## aluminium antimonate [Cmmm], holes in the valence band
HSE06 with spin–orbit coupling results
900 K Seebeck coefficient when doped to 1e+18 carriers per cubic centimeter: 682 μV/K
900 K Seebeck coefficient when doped to 1e+19 carriers per cubic centimeter: 484 μV/K
900 K Seebeck coefficient when doped to 1e+20 carriers per cubic centimeter: 290 μV/K
900 K Seebeck coefficient when doped to 1e+21 carriers per cubic centimeter: 126 μV/K

## MgAg2Zn [Fm-3m]
r2SCAN+rVV10+SOC results
electronic density of states near the Fermi level (within about 0.4 eV): 0.262 states/eV per atom

## AlFe6Si [P4/mmm]
r2SCAN results
electric field gradient V_zz at Al: 0.02 ×10²¹ V/m²
electric field gradient V_zz at Si: -0.03 ×10²¹ V/m²

## rhombohedral Sb(0001)/cubic GaN(110) interface
r2SCAN+rVV10 results
remark: this method failed a lab check: work of separation
work of separation per unit area: 0.64 J m⁻²

## Ti4Ta9V5Ge6C12 [Cm]
r2SCAN results
volume per atom: 12 Å3/atom

## MgScCuSn [F-43m]
BLYP results
lowest Γ-point phonon frequency excluding acoustic modes (imaginary reported as negative): 80.44 1/cm

## FeNi7 [Fm-3m], at the lattice parameters of FePd7
BEEF-vdW results
electronic density of states near the Fermi level (within about 0.2 eV): 1.736 states/eV per atom
near-E_F spin polarization: -81.70 %
highest spin magnetic moment among all atomic sites: 3.206 μ_B

## Y13Mg2 [P-1]
r2SCAN results
magnetic moment per atom: 0.0 μB/atom

## BaSrGa4O8 [Imm2]
r2SCAN results
maximum longitudinal piezoelectric stress coefficient: 1.22 C/m2
piezoelectric coefficient d_33 maximized over crystal orientation: 12.4 pC/N
max. piezo charge constant d (shear mode): 13.6 pC/N
absolute value of the hydrostatic piezoelectric charge coefficient: 4.7 pC/N
highest longitudinal piezoelectric coefficient g: 110 mV m/N
maximum k_t²: 10.1 %

## orthorhombic potassium metaaluminate
HSE06 results
theoretical bandgap: 5.9 eV

## Zr4AuZn [P4/mmm]
r2SCAN results
shear modulus μ: 45.3 GPa
Young's modulus of elasticity: 120 GPa
Poisson ratio: 0.32
ρ: 8.38 g cm⁻³
hydrostatic bulk modulus: 113 GPa
A^U: 1.3

## CsN6NbY2Zr2 [P-3m1]
r2SCAN+rVV10 results
shear modulus μ: 95 GPa
Young's modulus of elasticity: 239 GPa

## Sr2BiInSe5 [Cmc21], (010) surface, ending in Se over Se
r2SCAN+rVV10 results
E_SS − E_V (filled surface states): 0.32 eV
direction-averaged surface stress (tensile positive): 0.1 N/m

## I4PuTi [C2/m]
r2SCAN+U+rVV10 results
magnitude of the spin contribution to the plutonium magnetic moment in the presence of SOC: 5.23 μ_B
magnitude of the spin contribution to the titanium magnetic moment in the presence of SOC: 1.88 μ_B
net spin moment with SOC: 7.87 μB per formula unit

## CuLaRhSn2 [P4/nmm]
r2SCAN results
hyperbolic bandwidth: 0.00 eV
mean imaginary part of the interband dielectric function from 800 to 2500 nm: 28

## O7Pb2Y2 [Fd-3m]
r2SCAN results
E_above_hull: 0.0 meV per atom
cohesive energy: 5.39 eV per atom
ρ: 7.71 g cm⁻³
ΔH_f (incl. SOC): -2.276 eV per atom

## AcBa3Ir2O9 [P6_3/mmc]
r2SCAN results
N(E_F): 0.34 per eV per atom

## Se2Sr [Pnma]
r2SCAN+rVV10 results
Pugh's ratio B/G: 1.57
longitudinal sound velocity: 4.29 km/s
shear wave velocity: 2.52 km/s
average elastic wave velocity v_m: 2.80 km/s
Debye temperature: 281 K
minimum lattice thermal conductivity κ_min: 0.59 W/m-K

## Hf2O8VZr [P-42m]
PBEsol results
optical constant k at λ = 589 nm: 0.019
index of refraction n for 193 nm light: 2.161

## Sc2SeS2 [Fddd]
HSE06 results
theoretical bandgap: 1.6 eV

## BaVO2(PO4) [P21/c], (001) surface, ending in O over BaV
r2SCAN results
E_SS − E_V (filled surface states): 0.12 eV
direction-averaged surface stress (tensile positive): 0.7 N/m

## Mn6Po4Sn [I4/mmm]
r2SCAN+rVV10 results
formation energy from the elements: -0.2 eV per atom

## AgAlCu [C2/m]
r2SCAN results
Cu–Al nearest-neighbor distance: 2.51 angstrom
Cu–Ag nearest-neighbor distance: 2.67 angstrom

## ReSi2O6 [P-31m]
r2SCAN results
magnetic moment per atom: 0.0 μB/atom

## Ca2ZrSnO6 [R3], (11-20) surface, ending in O over O and O, from the bulk band edges
HSE06 results
surface electron affinity χ: 1.5 eV

## Co5Si3Zr [P6_3/m]
r2SCAN results
PDOS(E_F) of zirconium 4d orbitals per eV per atom of Zr: 0.52
PDOS(E_F) of cobalt 3d orbitals per eV per atom of Co: 0.59
PDOS(E_F) of silicon 3p orbitals per eV per atom of Si: 0.15

## SrBOF3 [P21/c], at 300 K
r2SCAN results
lattice component of thermal conductivity (κ_l): 2.1 W/m-K
lattice thermal conductivity κ_pure of isotopically pure material: 2.2 W/m-K
phonon thermal conductivity κ_ph in grains of size 100 nm: 2.0 W/m-K
thermal diffusivity of the lattice: 0.83 mm²/s
isochoric heat capacity Cv: 2.54 MJ/(m³ K)
heat-capacity-weighted anharmonic linewidth-to-frequency ratio in percent: 3.5

## Lu2GeO5 [C2/c], at 600 K
r2SCAN results
lattice component of thermal conductivity (κ_l): 1.6 W/m-K
lattice thermal conductivity κ_pure of isotopically pure material: 1.6 W/m-K
phonon thermal conductivity κ_ph in grains of size 100 nm: 1.4 W/m-K
thermal diffusivity of the lattice: 0.55 mm²/s
isochoric heat capacity Cv: 2.83 MJ/(m³ K)
heat-capacity-weighted anharmonic linewidth-to-frequency ratio in percent: 5.1

## chalcopyrite magnesium silicon diphosphide, -4.5% [110] uniaxial strain
MS-B86bl results
m_e*: 0.34 m0

## C2H4LiNaO5 [P-1]
r2SCAN+rVV10 results
per-atom electron population of the occupied H(1s) states: 0.6
occupied H 1s band center relative to the valence band maximum: -5.63 eV
per-atom electron population of the occupied C(2p) states: 2.0
occupied C 2p band center relative to the valence band maximum: -5.54 eV
per-atom electron population of the occupied O(2p) states: 4.8
occupied O 2p band center relative to the valence band maximum: -2.78 eV

## hexagonal Li3As(0001)/cubic HgF2(111) interface
r2SCAN+rVV10 results
work of separation per unit area: 2.86 J m⁻²
smallest cross-interface atomic separation: 1.78 angstrom

## amorphous W4Si alloy
r2SCAN results
remark: a learned potential made the glass
mass density: 16.3 g cm⁻³